Within r2SCAN meta-GGA, Ca3Ga2O6 (Pmc21) is found to have a conventional cell volume (44 atoms) of 517.9 Å³. Ga₂Ir₂La (I4/mmm) was studied in r2SCAN meta-GGA, where its unit-cell volume equals 188.3 Å³ and its number of formula units Z equals 2. ZrTiB₄ (P6/mmm) was studied in DFT-LDA, where its unit cell volume equals 54.03 Å³, its number of formula units Z equals 1 and its volume per atom equals 9.004 Å³. TaGe₂ (P6₂22) was studied in DFT (PBEsol), where its cell volume V equals 142.5 Å³ and its number of atoms in the cell equals 9. Within r2SCAN+D3(BJ), Cd₅Mg (P6̄2m) is found to have a volume of the unit cell (Z = 1) of 124.4 Å³ and a volume per atom of 20.73 Å³. Na₃O₄F (I4/mmm) was studied in r2SCAN meta-GGA, where its conventional cell volume equals 189.8 Å³ and its number of atoms in the cell equals 16. InBN₂ (P6̄2m) was studied in DFT-LDA, where its unit cell volume (Z = 3) equals 143.2 Å³. Within r2SCAN+D4, TiZr₂S₆ (P3̄1m) is found to have a unit-cell volume (9 atoms) of 197.9 Å³. Within r2SCAN meta-GGA, IrPd2Pt (P4mm) is found to have a cell volume (4 atoms) of 59.28 Å³ and a volume per atom of 14.82 Å³. InSrNaF₆ (P312) was studied in optB88-vdW, where its unit cell volume equals 145.9 Å³ and its number of atoms in the cell equals 9. Hf3Si (Pm-3n) was studied in MACE-MPA-0 (machine-learned potential), where its volume of the unit cell equals 149.8 Å³, its number of atoms in the cell equals 8 and its volume per atom equals 18.73 Å³. MnCoP2 (Pmn21) was studied in DFT (PBE), where its unit cell volume (Z = 2) equals 91.36 Å³. Within r2SCAN+U+rVV10, MnGeTeO₆ (P321) is found to have a unit cell volume of 292.9 Å³ and a number of atoms in the cell of 27. GeSe₂ (I4̄2d) was studied in DFT-LDA (remark: doubtful: it relaxed to a cell whose proportions differ from the given one's by over 8%), where its volume of the conventional unit cell equals 302.6 Å³ and its number of atoms in the cell equals 12. Within r2SCAN meta-GGA, Sr13Al14 (C2/m) is found to have a volume of the unit cell (Z = 2) of 1614 Å³. Within PET-MAD-S 1.6 (machine-learned potential), Y₂CS (R3̄m) is found to have a volume of the conventional unit cell (hexagonal axes, Z = 3) of 229.6 Å³ and a volume per atom of 19.14 Å³. Li3Ni2RuO6 (C2) was studied in r2SCAN+U, where its unit cell volume equals 211.4 Å³ and its number of atoms in the cell equals 24. Within DFT (PBE), NbZrN₂ (I4₁/amd) is found to have a volume of the conventional unit cell of 183.0 Å³, a number of atoms in the cell of 16 and a volume per atom of 11.44 Å³. Within r2SCAN meta-GGA, Zn₂PdRhMg₂Li₂ (P4̄m2) is found to have a volume of the conventional unit cell of 117.5 Å³ and a number of atoms in the cell of 8. Within MACE-MPA-0+D3(BJ) (machine-learned potential), TaVLi₂O₆ (R3) is found to have a unit-cell volume (hexagonal axes, Z = 3) of 318.6 Å³. Within HSE06 hybrid DFT, Pt₃RhIrLa (Imma) is found to have a volume of the conventional unit cell of 432.0 Å³ and a number of formula units Z of 4. Sc4Ag3Rh (Im-3m) was studied in DFT (PBEsol), where its unit cell volume (Z = 2) equals 295.5 Å³. GaBaN (Cmcm) was studied in r2SCAN meta-GGA, where its volume of the conventional unit cell (Z = 4) equals 272.8 Å³. ordered ZnSe₀.₅S₀.₅ (Pmn2₁) was studied in DFT (PBEsol), where its cell volume V equals 166.2 Å³ and its number of atoms in the cell equals 8.